Calculated properties

When Na vacancy in KNa2O(OH) (I4mm) (in the growth that favours it most) is calculated with r2SCAN with HSE06 band edges (remark: further charges may be stable), the formation energy E_f of the defect with charge 0 for a Fermi level at the top of the valence band is 0.41 eV and the formation energy E_f of the defect with charge -1 for a Fermi level at the top of the valence band is 1.86 eV.
We ran r2SCAN on CuHoPbSe3 (Pnma, orthorhombic) and found that its B0 is 53 GPa.
When Ir3CaSi2 (P6/mmm, hexagonal) is calculated with r2SCAN, the unscreened intraband plasma energy is 6.38 eV, the minimum unscreened plasma energy over polarizations is 3.52 eV, the lowest plasmon excitation energy is 19.25 eV, the plasmonic figure of merit −ε′/ε″ at 633 nm is 0.50 and the total solar absorptance of an opaque surface is 36 %.
When SnPd4 (Fdd2, orthorhombic) is calculated with r2SCAN, the principal EFG component Vzz at the Sn site is 5.23 ×10²¹ V/m² and the asymmetry parameter of the electric field gradient at Sn is 0.24.
We ran HSE06 on Ce2EuS2F4 (I4/mmm) and found that its calculated bandgap Eg for a single spin orientation is 2.80 eV.
When BaSrDy4O8 (Pmc21) is calculated with PBE0, of the electrons alone, at long wavelengths, the birefringence is 0.038 and the real part of the refractive index is 1.942.
When amorphous Nb70Si30 is calculated with r2SCAN (remark: a learned potential made the glass), the density is 7.21 g/cm3.
We ran PBEsol on TaFeSr2O6 (010) (P2_1/c, monoclinic) (11.2 Å thick film) (remark: not the ground state) and found that its conduction band minimum below the vacuum level is 4.60 eV.